| compound | space group | functional | result |
|---|---|---|---|
| In2SiSe3 | P-1 | r2SCAN+rVV10 | mean Bader effective charge Q_B of In 0.59 e; mean Bader effective charge Q_B of Si 2.20 e; mean Bader effective charge Q_B of Se -1.12 e |
| orthorhombic NaBr3 | Pnma | r2SCAN+rVV10 | mean Bader effective charge Q_B of Na 0.89 e; mean Bader effective charge Q_B of Br -0.30 e |